compound; symmetry; case; method; remark; result
RhLaSe; P2₁3; -; r2SCAN+rVV10; the crystal is unstable; energy to give off solid Se -1.31 eV per Se atom
α-quartz SiO₂; -; Naᵢ center; DFT-HSE06; -; net spin moment (charge +1) 0 μB
Ni₂YbSi₂; I4/mmm; -; DFT-r2SCAN; -; "electrons per atom (filled shells, Si 3p) 3.0; band centre from the Fermi level (filled shells, Si 3p) -3.66 eV"
AgBa₂Te₄; P4̄m2; -; r2SCAN+rVV10; -; "field gradient Vzz (Ag) 2.09 ×10²¹ V/m²; field gradient's asymmetry (Ag) 0.00; field gradient Vzz (Ba) 4.35 ×10²¹ V/m²; field gradient's asymmetry (Ba) 0.66; quadrupole coupling size (Ba) 24.8 MHz; highest NQR line (Ba) 13.3 MHz"
CsCO₂N₅; C2/c; -; r2SCAN shifted to the HSE06 gap; -; "refractive index at 589 nm (at 52° from c) 1.64; refractive index at 589 nm (along b) 1.76; refractive index at 589 nm (at 37° from a) 1.84"
NaOH·4H₂O; P2₁2₁2₁; -; DFT-HSE06; -; "computed least direct gap 6.52 eV; computed band gap with spin-orbit coupling 6.52 eV"
SnInLa₄N; Cmcm; -; DFT-r2SCAN; -; "elastic constant (C11) 109 GPa; elastic constant (C12) 38.2 GPa; elastic constant (C13) 29.4 GPa; elastic constant (C22) 73.0 GPa; elastic constant (C23) 37.3 GPa; elastic constant (C33) 109 GPa"
Pd₂RuNb; P4/mmm; -; DFT-r2SCAN; -; "width of hyperbolic range 0.00 eV; mean interband ε2 from 800 to 2500 nm 48"
KCa2Br5; Immm; -; r2SCAN+rVV10 shifted to the HSE06 gap; -; "refractive index at long wavelengths 1.80; electronic permittivity 3.24; refractive index at 589 nm 1.84; birefringence at long wavelengths 0.032; birefringence at 589 nm 0.036; Abbe number 33"
Ga₃TeSe₂; Cm; +1% biaxial strain in the (001) plane; r2SCAN+D3(BJ); -; lowest optical phonon at the zone centre (negative if imaginary) 50.67 cm⁻¹
(131) NiPrGe₂ surface; Cmcm; top layer Ni, then Ge; DFT-r2SCAN; -; work function 3.86 eV
CrB-type CoY; -; -; DFT-r2SCAN; -; "shear modulus 30.6 GPa; Young's modulus 80.0 GPa; Poisson ratio 0.31; density 5.87 g/cm³; hydrostatic bulk modulus 67.9 GPa; universal anisotropy index 0.67"